With r2SCAN+rVV10, we obtain for F-43m YPtSb(110) on P42/mnm SnO2(100) a work of separation of 1.67 J/m², a shortest distance across of 2.05 Å and an interface dipole of -2.16 eV.
With r2SCAN+rVV10, we obtain for SnO$_2$(110) with a GeS$_2$(001) overlayer a work of separation of 0.295 J/m², a shortest distance across of 2.69 Å and an interface dipole of -0.433 eV.